First-principles data

Crystal	Space group	Method	Result
Li4FeTeO6	C2	r2SCAN+U	average Bader volume per Li atom 3.1 Å³; average Bader volume per Fe atom 9.3 Å³; average Bader volume per Te atom 8.3 Å³; average Bader volume per O atom 14.0 Å³
Hf3As	C2/c	DFT-r2SCAN	average Bader volume per Hf atom 18.7 Å³; average Bader volume per As atom 23.5 Å³
Tl4SBrF	P21/m	r2SCAN+rVV10	average Bader volume per Tl atom 29.2 Å³; average Bader volume per S atom 28.5 Å³; average Bader volume per Br atom 36.2 Å³; average Bader volume per F atom 14.4 Å³
Cs4Re6C4N4S9	P-1	r2SCAN+rVV10	average Bader volume per Cs atom 38.4 Å³; average Bader volume per Re atom 13.2 Å³; average Bader volume per C atom 12.2 Å³; average Bader volume per N atom 24.2 Å³; average Bader volume per S atom 28.6 Å³
Ga2Ni6Pr3	Im-3m	DFT-r2SCAN	average Bader volume per Pr atom 21.3 Å³; average Bader volume per Ni atom 14.4 Å³; average Bader volume per Ga atom 17.1 Å³
Ta4CsS8	R-3m	r2SCAN+rVV10	average Bader volume per Cs atom 38.3 Å³; average Bader volume per Ta atom 12.3 Å³; average Bader volume per S atom 26.3 Å³
Ni5Co2Fe2	C2/m	DFT-r2SCAN	average Bader volume per Fe atom 10.4 Å³; average Bader volume per Co atom 10.9 Å³; average Bader volume per Ni atom 11.1 Å³
SnAlRu2	P4/mmm	DFT-r2SCAN	average Bader volume per Ru atom 19.5 Å³; average Bader volume per Al atom 5.9 Å³; average Bader volume per Sn atom 14.4 Å³
Cs9ScO4	I4/mcm	r2SCAN+rVV10	average Bader volume per Cs atom 76.4 Å³; average Bader volume per Sc atom 9.9 Å³; average Bader volume per O atom 19.8 Å³
SnPdMg5	P4/mmm	DFT-r2SCAN	average Bader volume per Mg atom 8.0 Å³; average Bader volume per Pd atom 54.1 Å³; average Bader volume per Sn atom 55.8 Å³
ZnCa2Si	P21/m	DFT-r2SCAN	average Bader volume per Ca atom 15.7 Å³; average Bader volume per Zn atom 30.0 Å³; average Bader volume per Si atom 37.4 Å³
CuAuSe4	P2/c	DFT-r2SCAN	average Bader volume per Cu atom 14.2 Å³; average Bader volume per Au atom 22.1 Å³; average Bader volume per Se atom 24.1 Å³
YAuTe2	Cm	r2SCAN+rVV10	average Bader volume per Y atom 16.0 Å³; average Bader volume per Au atom 25.7 Å³; average Bader volume per Te atom 37.1 Å³
Hf3Ni4Ge4	Immm	DFT-r2SCAN	average Bader volume per Hf atom 13.7 Å³; average Bader volume per Ni atom 12.8 Å³; average Bader volume per Ge atom 17.3 Å³
C14H20O6	P-1	r2SCAN+rVV10	average Bader volume per C atom 8.4 Å³; average Bader volume per H atom 6.5 Å³; average Bader volume per O atom 15.7 Å³
PdYSi3	I4mm	DFT-r2SCAN	average Bader volume per Y atom 15.5 Å³; average Bader volume per Pd atom 21.3 Å³; average Bader volume per Si atom 16.5 Å³
OsCuTlO5	C2/c	r2SCAN+U	average Bader volume per Tl atom 22.7 Å³; average Bader volume per Cu atom 12.2 Å³; average Bader volume per Os atom 9.6 Å³; average Bader volume per O atom 13.0 Å³
Ga4Mg6Ba	P-6m2	DFT-r2SCAN	average Bader volume per Ba atom 30.0 Å³; average Bader volume per Mg atom 8.3 Å³; average Bader volume per Ga atom 41.0 Å³
LaFePdSb2	P21/m	DFT-r2SCAN	average Bader volume per La atom 22.9 Å³; average Bader volume per Fe atom 15.0 Å³; average Bader volume per Pd atom 20.8 Å³; average Bader volume per Sb atom 26.5 Å³
MgScZr2N4	Imma	DFT-r2SCAN	average Bader volume per Mg atom 4.9 Å³; average Bader volume per Sc atom 8.9 Å³; average Bader volume per Zr atom 10.8 Å³; average Bader volume per N atom 14.3 Å³
Cu2Ca2BaGe2	R-3m	DFT-r2SCAN	average Bader volume per Ba atom 28.9 Å³; average Bader volume per Ca atom 15.6 Å³; average Bader volume per Cu atom 22.4 Å³; average Bader volume per Ge atom 33.8 Å³
GaCuRhMg	F-43m	DFT-r2SCAN	average Bader volume per Mg atom 5.1 Å³; average Bader volume per Rh atom 21.5 Å³; average Bader volume per Cu atom 14.8 Å³; average Bader volume per Ga atom 14.1 Å³
Al2ZnIr2MnTi2	P-4m2	DFT-r2SCAN	average Bader volume per Ti atom 9.1 Å³; average Bader volume per Mn atom 14.0 Å³; average Bader volume per Ir atom 26.4 Å³; average Bader volume per Zn atom 14.1 Å³; average Bader volume per Al atom 5.8 Å³
Ac4Ce3LaN8	R-3m	DFT-r2SCAN	average Bader volume per La atom 19.7 Å³; average Bader volume per Ce atom 18.5 Å³; average Bader volume per Ac atom 23.1 Å³; average Bader volume per N atom 16.6 Å³